Boltzmann equation in r²SCAN+rVV10 run on wurtzite cadmium selenide, temperature: 300 finished: lattice thermal conductivity (κxx + κyy + κzz)/3 at 300 K (r2SCAN, BTE) = 5.25 W/mK, lowest directional κL at 300 K (r2SCAN, phonon BTE) = 5.08 W/mK, ratio of κL in the most conductive direction to that in the least conductive at 300 K (Boltzmann transport, r²SCAN) = 1.10, mean relative phonon linewidth at 300 K (dispersion-corrected r2SCAN) = 2.7 %, wave-like tunneling fraction of the lattice thermal conductivity at 300 K from the Boltzmann transport equation with r2SCAN = 1.19 % [observed: thermal conductivity = 0.09 W/(cm K) (wurtzite, 300 K)]